First-principles data

## Sr4Ag4Te3SBr4 (I4mm)
PET-OMAD-S (machine-learned potential) results
unit cell volume: 838.6 Å³
number of atoms in the cell: 32
volume per atom: 26.21 Å³

## LiZnNiF6 (Cmm2)
r2SCAN+U results
unit cell volume (36 atoms): 388.8 Å³
volume per atom: 10.80 Å³

## CaPtGe (P-6m2)
GGA-PBEsol results
unit cell volume: 60.90 Å³
number of formula units Z: 1

## lead tantalum sulfide (PbTa3S6) (P63/mcm)
r²SCAN results
unit cell volume: 436.2 Å³
number of atoms in the cell: 20

## δ-hafnium nitride
AM05 results
unit cell volume (8 atoms): 90.17 Å³
volume per atom: 11.27 Å³

## nickel vanadium nitride (NiV5N4) (P-6m2)
GGA-PBE results
unit cell volume: 94.50 Å³
number of formula units Z: 1
volume per atom: 9.450 Å³

## Ti4InN2S (Amm2)
PET-OMAD-S (machine-learned potential) results
unit cell volume (16 atoms): 206.8 Å³
volume per atom: 12.92 Å³

## Ti2Se (P4/nmm)
revTPSS results
unit cell volume (6 atoms): 105.0 Å³
volume per atom: 17.51 Å³

## SnGeO4 (I41md)
MACE-MPA-0+D3(BJ) (machine-learned potential) results
unit cell volume: 263.5 Å³
number of atoms in the cell: 24

## lithium neptunium tin bromide (Li2NpSnBr8) (P-1)
r2SCAN+rVV10 results
unit cell volume: 371.9 Å³
number of atoms in the cell: 12

## Dy2SeS (R3m)
r2SCAN+rVV10 results
unit cell volume (hexagonal axes): 265.7 Å³
number of formula units Z: 3

## MgPtAl intermetallic (Pnma)
r²SCAN results
unit cell volume: 200.4 Å³
number of formula units Z: 4

## InGaTe3 (Cm)
PET-MAD-S 1.6 (machine-learned potential) results
remark: doubtful: it relaxed to a cell whose proportions differ from the given one's by over 8%
unit cell volume: 649.3 Å³
number of atoms in the cell: 20
volume per atom: 32.46 Å³

## magnesium cadmium sulfide (MgCdS2) (Pmn21)
PET-OMat-S (machine-learned potential) results
unit cell volume: 196.6 Å³
number of formula units Z: 2

## PdSn (P63/mmc)
DFT-LDA results
unit cell volume (4 atoms): 77.13 Å³

## fcc scandium dihydride
DFT-LDA results
unit cell volume: 102.8 Å³
number of formula units Z: 4

## Ir2Cu2Pd (C2/m)
HSE results
unit cell volume: 135.0 Å³
number of formula units Z: 2

## Ni2SeTe (R3m)
PBE+D3(BJ) results
unit cell volume (hexagonal axes): 223.6 Å³
number of formula units Z: 3
volume per atom: 18.63 Å³

## LaRu2GeP (I4mm)
HSE results
unit cell volume (10 atoms): 176.1 Å³

## SbTe (P-3m1)
rev-vdW-DF2 results
unit cell volume (12 atoms): 389.8 Å³

## MgScNi4 intermetallic (F-43m)
r²SCAN results
unit cell volume: 312.5 Å³
number of formula units Z: 4

## BaAlGeH (P3m1)
GGA-PBE results
unit cell volume (4 atoms): 86.62 Å³

## Cs2Sb2STe3 (P1)
PET-MAD-S 1.6 (machine-learned potential) results
unit cell volume: 356.6 Å³
number of formula units Z: 1
volume per atom: 44.58 Å³

## NaSH (sodium hydrosulfide) (P21/m)
r²SCAN results
unit cell volume: 101.9 Å³
number of formula units Z: 2

## Co3O(SeO4)(OH)4 (P1)
r2SCAN+U results
unit cell volume (Z = 1): 160.3 Å³

## Ca3Eu2C3P2 (Pnma)
r²SCAN results
unit cell volume: 788.0 Å³
number of atoms in the cell: 40

## Fe2Co2PtNi intermetallic (P4/mmm)
MACE-MPA-0 (machine-learned potential) results
unit cell volume: 73.30 Å³
number of atoms in the cell: 6
volume per atom: 12.22 Å³

## Se (selenium) (P3121)
r2SCAN+D3(BJ) results
remark: doubtful: it relaxed to a cell whose proportions differ from the given one's by over 8%
unit cell volume: 80.42 Å³
number of atoms in the cell: 3
volume per atom: 26.81 Å³

## cadmium indium tin oxide (CdIn2SnO6) (P-6m2)
r²SCAN results
unit cell volume: 138.5 Å³
number of atoms in the cell: 10

## Mo3Sn intermetallic (P63/mmc)
PET-OMat-S (machine-learned potential) results
unit cell volume (Z = 2): 137.9 Å³

## BeIn2O4 (Pnma)
r²SCAN results
unit cell volume: 330.1 Å³
number of atoms in the cell: 28

## thorium ruthenium iodide (ThRuI) (P-3m1)
r²SCAN results
unit cell volume (Z = 2): 191.5 Å³
volume per atom: 31.91 Å³